Computed values

InSe(0001) (P6₃/mmc)/MgBe₂N₂(0001) by r²SCAN+rVV10 → W_sep 0.32 J/m^2, d_min (film–substrate) 3.03 Å, interfacial dipole 0.02 eV
TiRhSn (space group Cm) by r²SCAN → band gap pressure coefficient 0.6 meV/GPa, calculated band gap volume deformation potential -0.08 eV, bulk modulus under hydrostatic loading 136 GPa
Rh₂CuAl (space group Fm3̄m) by r²SCAN → Drude plasma frequency 5.97 eV, √⟨v_F²⟩ 4.73 ×10⁵ m/s, ρλ 7.20 ×10⁻¹⁶ Ω m²
MgO(100)/AlN(101̄0) by r²SCAN+rVV10 with dielectric-dependent hybrid r²SCAN band edges (remark: this method missed its lab check) → conduction-band offset (MgO minus AlN) 0.26 eV; vs experiment: the interface of AlN with MgO: conduction band offset = 1.5 eV (MgO's edge is the higher, film, XPS)
rhombohedral perovskite cesium germanium bromide, hole carriers by HSE06 with spin–orbit coupling → thermoelectric power (TEP) at 600 K with doping of 1e+18 per cubic centimetre 339 μV/K, thermoelectric power (TEP) at 600 K with doping of 1e+19 per cubic centimetre 160 μV/K, thermoelectric power (TEP) at 600 K with doping of 1e+20 per cubic centimetre 54 μV/K
YZr₂Co₂NiSb₃ (space group P3m1) by r²SCAN → phonon thermal conductivity κph in the direction where it is highest, from the Boltzmann equation with r2SCAN at 300 K 10.89 W m⁻¹ K⁻¹
In₂SnS (space group I4̄2d), Ga interstitial (Gaᵢ) by a hydrogen-like model (on r²SCAN+rVV10's band mass) (remark: a hydrogen-like estimate) → position of the defect's donor level below E_CBM 0.00 eV, deepest defect level measured from the nearest band edge 0.00 eV
LiInRh₄O₈ (space group F4̄3m) by r²SCAN (remark: signs depend on the cell's orientation) → Pockels tensor component r41 (electronic part) -1.29 pm/V
RbMgTiBr₆ (space group C2/c) by r²SCAN+U+rVV10 → magnitude of CQ(Mg) 0.516 MHz, highest NQR transition frequency for Mg 0.141 MHz, principal component of the electric field gradient at the titanium site 8.77 ×10²¹ V/m², titanium electric field gradient (EFG) asymmetry parameter 0.31, magnitude of CQ(Ti) 52.4 MHz, highest NQR transition frequency for Ti 11.1 MHz
L21 ZrRu₂Sn, -0.5% biaxial strain in the (001) plane by r²SCAN → lowest zone-centre optic mode frequency (negative when imaginary) 186.5 cm⁻¹
BiSbSe₂Te (space group P2₁/m) by rVV10 (remark: doubtful: the gap is so narrow that the bands may be inverted) → electron effective mass m* 0.11 mₑ
La₆CuAuGa₄ (space group I4/mmm) by HSE → formation energy from the elements -0.57 eV per atom
ordered In₀.₇₅Ga₀.₂₅Sb (space group P4/mmm) by r²SCAN → formation energy from the elements -0.01 eV per atom
avogadrite (potassium tetrafluoroborate) (space group Pnma) by r²SCAN → calculated E_gap 9.23 eV
ordered BeSe₀.₅S₀.₅ (space group I4̄2d), native S interstitial (Sᵢ), in the growth that favours it most by r²SCAN with HSE06 band edges → defect formation energy with EF halfway between the VBM and CBM 4.00 eV
a-B₂₀Fe₅₁Nb₁₁Ni₁₈ by r²SCAN (remark: a learned potential made the glass; this method failed its lab check) → lattice component of the thermal conductivity at 300 K 0.83 W m⁻¹ K⁻¹
Mg₂ZnCu₂O₅ (space group Imm2) by MACE-MPA-0 (machine-learned potential) → compression modulus 115 GPa
La₂RhPtZn₄ (space group Amm2) by r²SCAN → unscreened Drude plasma energy 4.03 eV, lowest of the three principal unscreened plasma energies 3.25 eV, ħω of the lowest plasmon 12.22 eV, solar-weighted absorptance of an optically thick sample 43 %, visible light transmittance of a 10 nm film 23 %, width of the photon-energy range with hyperbolic dispersion 0.00 eV
C₈H₈Br₂CoN₄ (space group I4₁22) by r²SCAN+rVV10 → H 1s PDOS per atom integrated over occupied states 0.6, mean energy of the filled hydrogen 1s states measured from the valence band edge -6.52 eV, Br 4p PDOS per atom integrated over occupied states 5.7, mean energy of the filled bromine 4p states measured from the valence band edge -1.37 eV
Hf₂TaNi (space group P4/mmm) by r²SCAN → optical absorption per unit volume of a small spherical particle in water between 400 and 700 nm 16 μm²/μm³, optical absorption per unit volume of a small spherical particle in water between 700 and 1350 nm 3.3 μm²/μm³
YMo₆Se₈ (space group R3̄) by r²SCAN → elastic constant C11 109 GPa, elastic constant C12 48.1 GPa, elastic constant C13 57.2 GPa, elastic constant C33 208 GPa, elastic constant C44 46.0 GPa, elastic constant C14 12.4 GPa
NdPtGe₂ (space group Immm) by r²SCAN → worst-axis resistivity scaling figure of merit ρ0 × λ 42.0 ×10⁻¹⁶ Ω m²
CaMg9Ga3 (space group C2/m) by r²SCAN → width of the photon-energy range with hyperbolic dispersion 0.00 eV, mean imaginary part of the interband dielectric function from 800 to 2500 nm 67
Cs₂La₂CeS₆ (space group C2/m), at 600 K by r²SCAN+rVV10 → κ-weighted median phonon group velocity for transport along the most conductive direction 1.6 km/s, median lifetime of heat-carrying phonons along the direction of highest thermal conductivity 2.9 ps